| crystal | space group | case | expt. | method | remark | result |
|---|---|---|---|---|---|---|
| trigonal Nb2NiSr3O9 | P-3m1 | - | - | r²SCAN | - | maximum local magnetic moment 1.66 μB; saturation magnetization 0.00 T; energy of the lowest non-ferromagnetic order relative to the ferromagnetic state -4 meV per magnetic atom |
| I-42d ZnSnP2(100) on Immm CsO(011) | - | - | - | r2SCAN+rVV10 with HSE06 band edges | - | valence band offset (ZnSnP2 relative to CsO) -0.52 eV; conduction band offset (ZnSnP2 relative to CsO) -2.03 eV |
| Ca5Ag2Al | I4/mcm | - | - | r²SCAN | - | unscreened Drude ħω_p 2.62 eV; lowest bare plasma energy over all polarisations 2.55 eV; lowest plasmon energy 4.08 eV; optical transparency window width ΔE above the plasmon 0.00 eV; plasmonic figure of merit −ε′/ε″ at 633 nm 1.2; αs (opaque sample) 29 % |
| tetragonal Pt6MnZr | P4/mmm | - | - | r²SCAN | - | B0 231 GPa |
| BaZnO2 | Cmcm | - | - | r2SCAN shifted to the HSE06 gap | - | static index of refraction (electronic only) 1.96; electronic contribution to the dielectric constant 3.84; real part of the complex refractive index at 589 nm 2.00; long-wavelength refractive-index anisotropy 0.071; 589 nm birefringence 0.079; Abbe number 31 |
| CsAg4Cl7 | Immm | - | - | r2SCAN+rVV10 | - | arithmetic mean of the phonon frequencies 118 1/cm; first-moment Debye temperature 227 K; widest phononic band gap 53 1/cm; zero-point energy 22.0 meV/atom; specific heat capacity at constant volume cV (T = 298 K) 0.356 kJ/(kg K) |
| chalcopyrite-ordered In0.5Ga0.5As | - | (110) surface, t_film = 12.5 Å | - | GGA-PBEsol | - | surface energy σ 0.6 J/m² |
| CsFeO2 | Fd-3m | - | - | r2SCAN+U | - | net spin moment 0.0 Bohr magnetons per atom |
| cubic ordered CsSr0.5Ca0.5Br3 | Fm-3m | - | - | PET-MAD-S 1.6 (machine-learned potential) | - | lowest optical-branch frequency at the BZ center (negative for an imaginary mode) -27.46 1/cm |
| Cu2MgSn3S8 | R-3m | - | - | r2SCAN + SOC | The undoped crystal's own electrons and holes change the coefficient by 10 μV/K or more up to 10¹⁸ per cm³ at 600 K and up to 10¹⁹ at 900 K, and the second set's often at heavier doping and lower temperature too. Those values, of which some even have their sign reversed, hang on the gap, and on giving electrons and holes the same relaxation time. r2SCAN usually makes a gap too narrow. HSE06 gives these bands a gap of 1.40 eV | intrinsic a-axis conductivity per unit relaxation time (σa/τ) at T = 600 K 0.0071 ×10¹⁸ per Ω m s; intrinsic a-axis conductivity per unit relaxation time (σa/τ) at T = 900 K 0.17 ×10¹⁸ per Ω m s; intrinsic c-axis conductivity per unit relaxation time (σc/τ) at T = 600 K 0.0073 ×10¹⁸ per Ω m s; intrinsic c-axis conductivity per unit relaxation time (σc/τ) at T = 900 K 0.16 ×10¹⁸ per Ω m s |
| SrHg (110) [Pm-3m] on HfMo2 (110) [Fd-3m] | - | - | - | r2SCAN+rVV10 | - | work of interfacial separation 2.51 J/m²; shortest film–substrate distance 2.86 angstrom; contact potential difference (CPD) -1.13 eV |
| orthorhombic Na2GeO3 | Cmc21 | - | density = 3.31 g/cm³ (295 K) | r²SCAN | - | ΔE_hull 0.0 meV/atom; atomization energy per atom 4.37 eV/atom; D_calc 3.36 g/cc |